Simulation summary

Al1 Cd1 In1 Te4 (No. 82); HSE06+D3; unit cell volume (14 atoms) 445.9 Å³
B3 C1 Fe1 Mn3 (No. 6); DFT (r2SCAN); unit cell volume (8 atoms) 66.82 Å³
Cu1 Te2 Y1 (No. 156); DFT (LDA); unit cell volume 106.1 Å³; number of atoms in the cell 4
stannite Cu2CdSnSe4 (No. 121); DFT-PBE; unit cell volume (16 atoms) 406.1 Å³
Ni1 O6 P2 (No. 162); DFT-PBEsol (remark: not the ground state); unit cell volume 75.88 Å³; number of atoms in the cell 9; volume per atom 8.431 Å³
As2 Au3 Rb3 (No. 166); r2SCAN+rVV10; unit cell volume (hexagonal axes, Z = 3) 700.3 Å³
Cu14 Ga7 In6 Ir1 O28 (No. 147); r2SCANh; unit cell volume 675.4 Å³; number of atoms in the cell 56; volume per atom 12.06 Å³
O14 Os3 Sn15 (No. 8); DFT (r2SCAN); unit cell volume (Z = 2) 1096 Å³
Gd1 Hg1 In1 Na1 (No. 129); DFT (r2SCAN); unit cell volume (8 atoms) 202.4 Å³
Lu2 O3 (No. 167); DFT (LDA) (remark: doubtful); unit cell volume (hexagonal axes) 382.9 Å³; number of formula units Z 6
chalcopyrite AgGaS2 (I-42d); DFT-PBEsol; unit cell volume (Z = 4) 339.8 Å³
RbCa2AsBr2 (P-3m1); r2SCAN+rVV10; unit cell volume (Z = 1) 185.8 Å³